Calculated properties

* K2Li4BiAs [Pmm2]: HSE06 volume of the unit cell 209.4 Å³, number of formula units Z 1
* CoGeS3 [P4_2/mnm]: r2SCAN volume of the unit cell (20 atoms) 441.4 Å³
* AuPdCuSn [I-4m2]: HSEsol volume of the conventional unit cell 126.9 Å³, number of atoms in the cell 8
* FePO4 [Cmcm]: SevenNet-0 (machine-learned potential) (remark: not the ground state) unit cell volume (Z = 4) 268.9 Å³